| Compound | Space group | Method | Result |
|---|---|---|---|
| orthorhombic TiMo2Ru | Immm, no. 71 | optB88-vdW | volume of the conventional unit cell (8 atoms) 121.9 Å³ |
| L10 iron palladium | - | DFT (LDA) | conventional cell volume 25.49 Å³; number of formula units Z 1 |
| ZrRhCu2 | I4/mmm | r2SCAN+rVV10 | unit cell volume (Z = 2) 114.4 Å³ |
| hexagonal BaZnSi | P63/mmc, no. 194 | rMS-RPBEl | cell volume V 163.9 Å³; number of formula units Z 2 |
| Pb2MgGeS4 | Pmm2 | PET-OMat-S (machine-learned potential) | unit cell volume (Z = 1) 185.7 Å³ |
| trigonal CsIrSe2 | P-3m1, no. 164 | SevenNet-l3i5 (machine-learned potential) | volume of the conventional unit cell 108.5 Å³; number of atoms in the cell 4 |
| tetragonal Sc2MgGa2 | P4/mbm, no. 127 | DFT (r2SCAN) | conventional cell volume (Z = 2) 198.8 Å³ |
| NiBi2SnO6 | R3 | PBEsol+U | volume of the unit cell (hexagonal axes) 393.5 Å³; number of atoms in the cell 30 |
| Li2SrPbP2 | P-3m1 | SevenNet-l3i5 (machine-learned potential) | cell volume V (Z = 1) 127.1 Å³ |
| monoclinic Ca2CdPd2 | C2/m, no. 12 | PET-OMAD-S (machine-learned potential) | volume of the unit cell 220.0 Å³; number of formula units Z 2; volume per atom 22.00 Å³ |
| orthorhombic BaMgGa3 | F222, no. 22 | DFT (r2SCAN) | unit cell volume 473.2 Å³; number of atoms in the cell 20; volume per atom 23.66 Å³ |
| hexagonal ScZn2Te3F | P-6m2, no. 187 | DFT-PBEsol | unit-cell volume 144.5 Å³; number of atoms in the cell 7 |